Computed values

Crystal  Space group  System  Theory  Remark  Result  expt.
K2SnAsH  P21/m, no. 11  -  HSE06  -  calculated direct band gap 1.17 eV; calculated E_gap with SO coupling 1.16 eV; calculated lowest direct energy gap with spin–orbit effects 1.16 eV  -
Y2Co(SO4)2(TeO3)2  P-1  -  r2SCAN+U  -  24 component of the elastic stiffness tensor in Voigt notation -13.7 GPa; 25 component of the elastic stiffness tensor in Voigt notation 8.2 GPa; 26 component of the elastic stiffness tensor in Voigt notation -7.3 GPa; 34 component of the elastic stiffness tensor in Voigt notation -1.4 GPa; 35 component of the elastic stiffness tensor in Voigt notation 8.7 GPa; 36 component of the elastic stiffness tensor in Voigt notation -10.6 GPa  -
alpha-aluminum(III) oxide  R-3c, no. 167  oxygen-chlorine pair (O_i–Cl_O)  HSE06  -  E_b (energy cost of separating the pair) for E_F = E_v + E_g/2 0.85 eV; E_b (energy cost of separating the pair) for neutral defects 4.29 eV  -
Ba3V4O13  C2/c, no. 15  mobile electrons  HSE06 + spin-orbit coupling  The electrons are so heavy that they may hop rather than move in bands, which the calculation assumes  Seebeck coefficient S at T = 300 K and doping concentration 1e+18 cm⁻³ -736 μV K⁻¹; Seebeck coefficient S at T = 300 K and doping concentration 1e+19 cm⁻³ -538 μV K⁻¹; Seebeck coefficient S at T = 300 K and doping concentration 1e+20 cm⁻³ -339 μV K⁻¹; Seebeck coefficient S at T = 300 K and doping concentration 1e+21 cm⁻³ -136 μV K⁻¹  -
Au (111)/Pb-ended tetragonal perovskite-type PbTiO3 (100)  -  -  r2SCAN+rVV10 with HSE06 band edges  -  n-type Schottky barrier 2.11 eV  -
Ni3ZnSi5  C2/c, no. 15  -  r2SCAN  -  average Bader volume per Ni atom 13.3 Å^3; average Bader volume per Zn atom 11.7 Å^3; average Bader volume per Si atom 13.2 Å^3  -
ThTc2  P63/mmc  -  r2SCAN  without LO-TO splitting  highest optical phonon frequency at Γ 256 cm⁻¹  -
Rb2PuO2Cl4  C2/m, no. 12  -  r2SCAN+rVV10  -  effective mass of holes in the b direction 1.5 m₀; valence-band hole effective mass at an angle of 40° to the reciprocal axis a* 5.8 m₀  -
SrZnGe2  Cmcm, no. 63  -  r2SCAN  -  atomic volume 22.1 Å^3/atom  -
CaYAgSe3  P21/m  at 300 K  r2SCAN  -  lattice thermal conductivity κ_L 1.2 W m⁻¹ K⁻¹; lattice thermal conductivity κ_pure of isotopically pure material 1.2 W m⁻¹ K⁻¹; lattice thermal conductivity of a polycrystal with 100 nm grains 0.95 W m⁻¹ K⁻¹; phononic thermal diffusivity 0.76 mm²/s; volumetric heat capacity at constant volume 1.60 MJ/(m³ K); anharmonic phonon linewidth as a percentage of phonon frequency (weighted by heat capacity) 4.4  -
MgPd8Sn2  Immm  -  r2SCAN  -  calculated E_g 0.00 eV  -
L12 trinickel silicide  -  (110) biaxial strain, ε = +2%  GFN1-xTB (tight binding)  -  atomic volume 12.9 Å^3/atom  -
Cd2HgZnSe4  Amm2, no. 38  -  PET-OMat-S (machine-learned potential)  -  atomic volume 28.5 Å^3/atom  -
Sr2CeTi2O7  I4/mmm, no. 139  -  r2SCAN+U  -  average Bader volume per Sr atom 16.6 Å^3; average Bader volume per Ce atom 17.2 Å^3; average Bader volume per Ti atom 6.9 Å^3; average Bader volume per O atom 13.2 Å^3  -
cubic perovskite strontium ferrate(IV)  -  ε = +4.5% along [001], all other strain components zero  r2SCAN  -  softest optical mode frequency at q = 0 (negative if unstable) -60.95 cm⁻¹  -
ZnAt2  P42/nmc, no. 137  -  LDA  -  compression modulus 18 GPa  -
Ba2PtO4  I41/acd, no. 142  -  r2SCAN  -  average Ba Bader charge 1.55 e; average Pt Bader charge 1.53 e; average O Bader charge -1.16 e  -
NiZn/c-BN (001) Schottky contact  -  -  r2SCAN  -  areal energy density of the interface 4.63 J/m²  -
BaNi2Al9  P6/mmm  -  r2SCAN  -  phonon free energy F_ph(50 K) 42 meV atom⁻¹; phonon free energy F_ph(100 K) 39 meV atom⁻¹; phonon free energy F_ph(200 K) 26 meV atom⁻¹; phonon free energy F_ph(298 K) 3 meV atom⁻¹; phonon free energy F_ph(600 K) -110 meV atom⁻¹; phonon free energy F_ph(1000 K) -317 meV atom⁻¹  -
Y4CTe2Se  P2/m, no. 10  -  r2SCAN  -  46 component of the elastic stiffness tensor in Voigt notation 13.9 GPa  -
hafnium(IV) sulfide (HfS2)  Fd-3m, no. 227  -  r2SCAN  -  shear elastic modulus 33.2 GPa; elastic modulus (E) 80.9 GPa; Poisson's ratio 0.22; ρ 5.80 g cm⁻³; bulk modulus −V(∂P/∂V) 47.9 GPa; universal anisotropy 0.40  HfS2 (P-3m1): density = 6.03 g/cm³, bulk modulus = 31.9 GPa
Pd3VTe4  P-43m, no. 215  -  r2SCAN+rVV10  -  Drude plasma energy ħΩ_p 2.67 eV; v_F,rms 3.19 ×10⁵ m/s; bulk resistivity × electron mean free path 25.4 ×10⁻¹⁶ Ω m²; current spin polarisation P -17 %  -
Hf2FeNiBi2  I-42d, no. 122  -  r2SCAN  -  per-atom electron population of the occupied Hf(5d) states 3.1; VBM-referenced center of mass of the occupied Hf 5d partial DOS -2.13 eV; per-atom electron population of the occupied Fe(3d) states 7.2; VBM-referenced center of mass of the occupied Fe 3d partial DOS -0.90 eV; per-atom electron population of the occupied Ni(3d) states 8.9; VBM-referenced center of mass of the occupied Ni 3d partial DOS -2.25 eV  -
Zr2Mn3Ir  R-3m  -  r2SCAN  -  electric field gradient V_zz at Zr -2.06 ×10²¹ V/m²; η_Q(Zr) 0.15; magnitude of the Zr quadrupole coupling constant 8.76 MHz; highest zero-field quadrupole resonance frequency of the Zr nuclei 2.62 MHz; electric field gradient V_zz at Mn -3.61 ×10²¹ V/m²; η_Q(Mn) 0.36  -